r2SCAN gives Sr5Rh2Ag in I4/mcm, tetragonal an ε_2 at 3 eV excluding the intraband (Drude) term of 7.1 and an ε_2 at 5 eV excluding the intraband (Drude) term of 2.3.

r2SCAN gives Ba2AgSn in P21/m, monoclinic an ε_2 at 0.5 eV excluding the intraband (Drude) term of 5.5, an ε_2 at 0.75 eV excluding the intraband (Drude) term of 13, an ε_2 at 1 eV excluding the intraband (Drude) term of 20, an ε_2 at 1.25 eV excluding the intraband (Drude) term of 19, an ε_2 at 1.5 eV excluding the intraband (Drude) term of 15 and an ε_2 at 2 eV excluding the intraband (Drude) term of 11.

r2SCAN gives La2Rh4Ge3As in P-4m2, tetragonal an ε_2 at 0.5 eV excluding the intraband (Drude) term of 58, an ε_2 at 0.75 eV excluding the intraband (Drude) term of 41, an ε_2 at 1 eV excluding the intraband (Drude) term of 35, an ε_2 at 1.25 eV excluding the intraband (Drude) term of 31, an ε_2 at 1.5 eV excluding the intraband (Drude) term of 19 and an ε_2 at 2 eV excluding the intraband (Drude) term of 12.

r2SCAN gives ScAuZnIn in F-43m, cubic an ε_2 at 0.5 eV excluding the intraband (Drude) term of 5.7, an ε_2 at 0.75 eV excluding the intraband (Drude) term of 14, an ε_2 at 1 eV excluding the intraband (Drude) term of 13, an ε_2 at 1.25 eV excluding the intraband (Drude) term of 30, an ε_2 at 1.5 eV excluding the intraband (Drude) term of 51 and an ε_2 at 2 eV excluding the intraband (Drude) term of 20.